Calculated properties

Crystal, Symmetry, Theory, Result
Sr2CaP2, Ibam, r²SCAN + SOC, magnitude of the valence-band spin splitting 0.00 meV; VB spin-splitting coefficient α 0.00 eV Å; SOC-induced conduction-band spin splitting 0.00 meV; spin-splitting strength α in the conduction band 0.00 eV Å
C13H13NOS, Pc, r²SCAN + SOC, magnitude of the valence-band spin splitting 0.00 meV; SOC-induced conduction-band spin splitting 0.00 meV
Cs3OsH7, Fmm2, r²SCAN + SOC, magnitude of the valence-band spin splitting 0.00 meV; SOC-induced conduction-band spin splitting 0.00 meV
orthorhombic C4H6AgN3, No. 33, r²SCAN + SOC, magnitude of the valence-band spin splitting 0.00 meV; SOC-induced conduction-band spin splitting 0.00 meV
orthorhombic ZnCaOS, No. 62, r²SCAN + SOC, magnitude of the valence-band spin splitting 0.00 meV; VB spin-splitting coefficient α 0.00 eV Å; SOC-induced conduction-band spin splitting 0.00 meV; spin-splitting strength α in the conduction band 0.00 eV Å
Tl2U3O8(IO3)4, P-1, r²SCAN + SOC, magnitude of the valence-band spin splitting 0.00 meV; VB spin-splitting coefficient α 0.00 eV Å; SOC-induced conduction-band spin splitting 0.00 meV; spin-splitting strength α in the conduction band 0.00 eV Å
monoclinic Hg5TlCl11, No. 12, r²SCAN + SOC, magnitude of the valence-band spin splitting 0.00 meV; VB spin-splitting coefficient α 0.00 eV Å; SOC-induced conduction-band spin splitting 0.00 meV; spin-splitting strength α in the conduction band 0.00 eV Å
orthorhombic RaSi6N8, No. 44, r²SCAN + SOC, magnitude of the valence-band spin splitting 1 meV; SOC-induced conduction-band spin splitting 0.00 meV
rhombohedral Rb3CO3F, No. 167, r²SCAN + SOC, magnitude of the valence-band spin splitting 0.00 meV; VB spin-splitting coefficient α 0.00 eV Å; SOC-induced conduction-band spin splitting 0.00 meV; spin-splitting strength α in the conduction band 0.00 eV Å
triclinic C2H8ClN5O, No. 2, r²SCAN + SOC, magnitude of the valence-band spin splitting 0.00 meV; VB spin-splitting coefficient α 0.00 eV Å; SOC-induced conduction-band spin splitting 0.00 meV; spin-splitting strength α in the conduction band 0.00 eV Å
orthorhombic InCs2As, No. 38, r²SCAN + SOC, magnitude of the valence-band spin splitting 70 meV; SOC-induced conduction-band spin splitting 11 meV; spin-splitting strength α in the conduction band 0.16 eV Å
AlGeP, P3m1, r²SCAN + SOC, magnitude of the valence-band spin splitting 0.00 meV; SOC-induced conduction-band spin splitting 0.00 meV